DFT results

At the r²SCAN level, Pt3Rh4Ru2 (C2/m) shows an Im ε_inter at ħω = 3 eV of 16 and an Im ε_inter at ħω = 5 eV of 4.1.
According to r²SCAN, CoGaIrZn (F-43m) has an Im ε_inter at ħω = 0.5 eV of 24, an Im ε_inter at ħω = 0.75 eV of 34, an Im ε_inter at ħω = 1 eV of 35, an Im ε_inter at ħω = 1.25 eV of 38, an Im ε_inter at ħω = 1.5 eV of 36 and an Im ε_inter at ħω = 2 eV of 19.
According to r2SCAN+rVV10, BaSn2Bi (Cmcm) has an Im ε_inter at ħω = 3 eV of 12 and an Im ε_inter at ħω = 5 eV of 5.3.
At the r²SCAN level, AlGeMo (P3212) shows an Im ε_inter at ħω = 3 eV of 16 and an Im ε_inter at ħω = 5 eV of 17.
At the r2SCAN+rVV10 level, SmYbSe3 (Cmcm) shows an Im ε_inter at ħω = 3 eV of 2.2 and an Im ε_inter at ħω = 5 eV of 10.
According to r²SCAN, AuGaZn3 (P21) has an Im ε_inter at ħω = 0.5 eV of 99, an Im ε_inter at ħω = 0.75 eV of 84, an Im ε_inter at ħω = 1 eV of 63, an Im ε_inter at ħω = 1.25 eV of 49, an Im ε_inter at ħω = 1.5 eV of 39 and an Im ε_inter at ħω = 2 eV of 31.
At the r²SCAN level, CsOsP2Rh (I-4m2) shows an Im ε_inter at ħω = 3 eV of 11 and an Im ε_inter at ħω = 5 eV of 5.0.
According to r²SCAN, Ag3Cu2Pd4 (C2/m) has an Im ε_inter at ħω = 0.5 eV of 16, an Im ε_inter at ħω = 0.75 eV of 23, an Im ε_inter at ħω = 1 eV of 35, an Im ε_inter at ħω = 1.25 eV of 29, an Im ε_inter at ħω = 1.5 eV of 22 and an Im ε_inter at ħω = 2 eV of 15.
At the r²SCAN level, Mo2Nb3Ti2 (C2/m) shows an Im ε_inter at ħω = 0.5 eV of 149, an Im ε_inter at ħω = 0.75 eV of 79, an Im ε_inter at ħω = 1 eV of 52, an Im ε_inter at ħω = 1.25 eV of 38, an Im ε_inter at ħω = 1.5 eV of 28 and an Im ε_inter at ħω = 2 eV of 24.
At the r²SCAN level, Ca2Ru3Ir2B4 (Fmmm) shows an Im ε_inter at ħω = 0.5 eV of 78, an Im ε_inter at ħω = 0.75 eV of 48, an Im ε_inter at ħω = 1 eV of 26, an Im ε_inter at ħω = 1.25 eV of 26, an Im ε_inter at ħω = 1.5 eV of 19 and an Im ε_inter at ħω = 2 eV of 10.
According to r²SCAN, NbSi (P213) has an Im ε_inter at ħω = 0.5 eV of 60, an Im ε_inter at ħω = 0.75 eV of 35, an Im ε_inter at ħω = 1 eV of 30, an Im ε_inter at ħω = 1.25 eV of 27, an Im ε_inter at ħω = 1.5 eV of 24 and an Im ε_inter at ħω = 2 eV of 23.
At the r²SCAN level, CaIn9Sc2 (P4/mmm) shows an Im ε_inter at ħω = 0.5 eV of 52, an Im ε_inter at ħω = 0.75 eV of 51, an Im ε_inter at ħω = 1 eV of 55, an Im ε_inter at ħω = 1.25 eV of 48, an Im ε_inter at ħω = 1.5 eV of 43 and an Im ε_inter at ħω = 2 eV of 23.
According to r²SCAN, LaPd3Se4 (Pm-3n) has an Im ε_inter at ħω = 3 eV of 7.1 and an Im ε_inter at ħω = 5 eV of 7.5.
According to r2SCAN+rVV10, LaTeS (P4/nmm) has an Im ε_inter at ħω = 0.5 eV of 6.4, an Im ε_inter at ħω = 0.75 eV of 2.0, an Im ε_inter at ħω = 1 eV of 1.2, an Im ε_inter at ħω = 1.25 eV of 1.9, an Im ε_inter at ħω = 1.5 eV of 2.3 and an Im ε_inter at ħω = 2 eV of 3.0.
According to r²SCAN, B2La2Rh5Zn (P4/mbm) has an Im ε_inter at ħω = 0.5 eV of 64, an Im ε_inter at ħω = 0.75 eV of 45, an Im ε_inter at ħω = 1 eV of 31, an Im ε_inter at ħω = 1.25 eV of 17, an Im ε_inter at ħω = 1.5 eV of 14 and an Im ε_inter at ħω = 2 eV of 18.
At the r²SCAN level, AlB2-type B2Ti shows an Im ε_inter at ħω = 0.5 eV of 46, an Im ε_inter at ħω = 0.75 eV of 45, an Im ε_inter at ħω = 1 eV of 39, an Im ε_inter at ħω = 1.25 eV of 34, an Im ε_inter at ħω = 1.5 eV of 30 and an Im ε_inter at ħω = 2 eV of 23.